Calculated properties

When lanthanum yttrium oxide (R3̄, no. 148) (pressurized to 3 GPa) is calculated with HSE06, the change in volume is -2.372 %.

When MoRh₄Pt₂ (P1, no. 1) is calculated with r2SCAN, the nearest neighbours (Mo–Rh) is 2.61 Å, the nearest neighbours (Rh–Rh) is 2.62 Å and the nearest neighbours (Rh–Pt) is 2.65 Å.

When Rb₂Y₂PuS₆ (C2/m, no. 12) is calculated with r2SCAN+rVV10 shifted to the HSE06 gap, the calculated onset above band gap is 0.11 eV, the onset of direct absorption at 10 per μm is 3.19 eV, the direct absorption at 589 nm is 0.00 per μm and the efficiency of an ideal solar cell 0.5 μm thick by direct absorption is 11.5 %.

We ran r2SCAN + SOC on Fe₇ZnAl₄ (P3̄m1, no. 164) and found that its magnetic anisotropy constant is 0.49 MJ/m³, its magnetic anisotropy energy is 0.066 meV per magnetic atom, its magnetic anisotropy field is 0.96 T, its magnetic hardness parameter is 0.61, its bound on the energy product is 332 kJ/m³ and its spin magnetisation is 1.29 T.